DFT results

hexagonal ordered Ga0.5Al0.5S in P-6m2, No. 187 by PET-OMAD-S+D3(BJ) (machine-learned potential) => frequency of the lowest Γ-point optical mode (negative values denote imaginary frequencies) 33.34 cm⁻¹
rhombohedral ordered Mg0.5Hg0.25Zn0.25Te in R3m, No. 160 by r2SCAN => frequency of the lowest Γ-point optical mode (negative values denote imaginary frequencies) 20.26 cm⁻¹, basal-plane (⊥ c) lattice thermal conductivity at room temperature 2.928 W m-1 K-1
tetragonal Ba2Pt3AuSn4 in P-4m2, No. 115 by PET-OMat-S (machine-learned potential) => frequency of the lowest Γ-point optical mode (negative values denote imaginary frequencies) -35.06 cm⁻¹
Cd3Hg2Se4Te in Imm2 by SevenNet-l3i5+D3(BJ) (machine-learned potential) => frequency of the lowest Γ-point optical mode (negative values denote imaginary frequencies) 18.50 cm⁻¹
LaOsSbO6 in P312 by r2SCAN => frequency of the lowest Γ-point optical mode (negative values denote imaginary frequencies) 100.4 cm⁻¹
tetragonal NbTi5C3N3 in P4mm, No. 99 by PET-MAD-S 1.6 (machine-learned potential) => frequency of the lowest Γ-point optical mode (negative values denote imaginary frequencies) 115.6 cm⁻¹
trigonal Hf2TaSe4Te2 in P3m1, No. 156, -1% uniaxial strain parallel to [1-100] by r2SCAN+D3(BJ) => frequency of the lowest Γ-point optical mode (negative values denote imaginary frequencies) 17.66 cm⁻¹
monoclinic Li6YLuAs4 in C2/m, No. 12, ε_biax = +3% in the (100) plane, all other strains zero by HSE06 => frequency of the lowest Γ-point optical mode (negative values denote imaginary frequencies) 76.16 cm⁻¹
cristobalite-type AlPO4 in I-4 by r2SCAN => frequency of the lowest Γ-point optical mode (negative values denote imaginary frequencies) 123.6 cm⁻¹
trigonal Sr2CN2F2 in P-3m1, No. 164, +0.5% uniaxial strain parallel to [1-100] by HISS => frequency of the lowest Γ-point optical mode (negative values denote imaginary frequencies) 74.09 cm⁻¹
orthorhombic NbGa in Cmcm, No. 63, (010) plane strained biaxially by -1.5% by HSEsol => frequency of the lowest Γ-point optical mode (negative values denote imaginary frequencies) 91.29 cm⁻¹
orthorhombic Ba2ZnO3 in Immm, No. 71 by PBEsol => frequency of the lowest Γ-point optical mode (negative values denote imaginary frequencies) -114.6 cm⁻¹